DFT results

Within PBEsol, Ti4HgPbC2 in P-6m2, no. 187 is found to have a cell volume of 118.2 Å³ and a number of atoms in the cell of 8.
NaTlAu2Te2 in P-3m1, no. 164 was studied in r2SCAN+rVV10, where its cell volume (6 atoms) equals 164.8 Å³.
Within r2SCAN, RuPt3 in Pm-3m, no. 221 is found to have a cell volume (4 atoms) of 59.32 Å³.
Within PBE, Tl3NSe3 in R3m, no. 160 is found to have a cell volume (hexagonal axes) of 583.6 Å³ and a number of formula units Z of 3.
Within PBEsol, ZnAlBTe4 in I-4, no. 82 is found to have a cell volume of 384.9 Å³ and a number of formula units Z of 2.
Within PET-MAD-S 1.6 (machine-learned potential), SnPbSSe in R3m, no. 160 is found to have a cell volume (hexagonal axes) of 325.3 Å³ and a number of atoms in the cell of 12.
Within PBE, R-phase bismuth ferrite is found to have a cell volume (hexagonal axes) of 383.4 Å³ and a number of atoms in the cell of 30.
Within r2SCAN, CaMgBi2 in P4/nmm, no. 129 is found to have a cell volume of 239.8 Å³, a number of formula units Z of 2 and a volume per atom of 29.97 Å³.
Hf2ZrC3 in P-3m1 was studied in r2SCAN, where its cell volume equals 76.14 Å³, its number of formula units Z equals 1 and its volume per atom equals 12.69 Å³.
TiO(OH)2 (metatitanic acid) in Imm2, no. 44 was studied in r2SCAN+rVV10, where its cell volume equals 104.9 Å³ and its number of formula units Z equals 2.
Within r2SCAN, Y12Si5S28 in P1 is found to have a cell volume of 951.7 Å³, a number of atoms in the cell of 45 and a volume per atom of 21.15 Å³.
Within SevenNet-0 (machine-learned potential), SrCaPb2O6 in Pmc21, no. 26 is found to have a cell volume of 296.3 Å³ and a number of formula units Z of 2.